Task: estimate the r2SCAN+rVV10 result for La2YP3 [I4/mmm].
Answer: average net Bader charge per La atom 1.70 e, average net Bader charge per Y atom 1.88 e and average net Bader charge per P atom -1.76 e

Task: estimate the DFT (r2SCAN) result for Co2NiSi2 [No. 127].
Answer: average net Bader charge per Co atom -0.55 e, average net Bader charge per Ni atom 0.01 e and average net Bader charge per Si atom 0.55 e

Q: What does DFT (r2SCAN) give for ScPt2Ge [No. 194]?
A: The average net Bader charge per Sc atom is 1.73 e, the average net Bader charge per Pt atom is -1.09 e and the average net Bader charge per Ge atom is 0.45 e.

Q: What does DFT (r2SCAN) give for MnPd6Cu5 [No. 65]?
A: The average net Bader charge per Mn atom is 0.94 e, the average net Bader charge per Pd atom is -0.35 e and the average net Bader charge per Cu atom is 0.23 e.

Task: estimate the r2SCAN+rVV10 result for Ca2In3Bi3 [No. 47].
Answer: average net Bader charge per Ca atom 1.35 e, average net Bader charge per In atom -0.19 e and average net Bader charge per Bi atom -0.71 e

Q: What does DFT (r2SCAN) give for SrAg6Si2 [No. 123]?
A: The average net Bader charge per Sr atom is 1.41 e, the average net Bader charge per Ag atom is -0.14 e and the average net Bader charge per Si atom is -0.27 e.

Task: estimate the DFT (r2SCAN) result for Sc3Zr3MnTe2 [No. 189].
Answer: average net Bader charge per Sc atom 1.25 e, average net Bader charge per Zr atom 0.64 e, average net Bader charge per Mn atom -2.07 e and average net Bader charge per Te atom -1.80 e

Task: estimate the DFT (r2SCAN) result for Sc3Pd2CuAl3 [P-62m].
Answer: average net Bader charge per Sc atom 1.57 e, average net Bader charge per Pd atom -2.15 e, average net Bader charge per Cu atom -2.52 e and average net Bader charge per Al atom 0.70 e

Task: estimate the DFT (r2SCAN) result for YbMgSi [No. 62].
Answer: average net Bader charge per Yb atom 1.28 e, average net Bader charge per Mg atom 1.48 e and average net Bader charge per Si atom -2.76 e

Task: estimate the DFT (r2SCAN) result for V6IrAs [No. 200].
Answer: average net Bader charge per V atom 0.66 e, average net Bader charge per Ir atom -2.46 e and average net Bader charge per As atom -1.51 e

Q: What does r2SCAN+U give for CaCo2O2(PO4)2 [No. 70]?
A: The average net Bader charge per Ca atom is 1.69 e, the average net Bader charge per Co atom is 1.75 e, the average net Bader charge per P atom is 3.87 e and the average net Bader charge per O atom is -1.29 e.

Q: What does DFT (r2SCAN) give for YZrRh [No. 59]?
A: The average net Bader charge per Y atom is 1.52 e, the average net Bader charge per Zr atom is 0.69 e and the average net Bader charge per Rh atom is -2.21 e.

Q: What does DFT (r2SCAN) give for Er4RhIn [F-43m]?
A: The average net Bader charge per Er atom is 1.02 e, the average net Bader charge per Rh atom is -2.51 e and the average net Bader charge per In atom is -1.55 e.

Q: What does DFT (r2SCAN) give for Ba2RhAu [No. 38]?
A: The average net Bader charge per Ba atom is 1.15 e, the average net Bader charge per Rh atom is -1.17 e and the average net Bader charge per Au atom is -1.12 e.

Task: estimate the DFT (r2SCAN) result for Ag4Zn5Al2 [No. 10].
Answer: average net Bader charge per Ag atom -0.46 e, average net Bader charge per Zn atom 0.05 e and average net Bader charge per Al atom 0.79 e

Q: What does DFT (r2SCAN) give for Sr4CaMg5 [P4/mmm]?
A: The average net Bader charge per Sr atom is 1.14 e, the average net Bader charge per Ca atom is 1.20 e and the average net Bader charge per Mg atom is -1.15 e.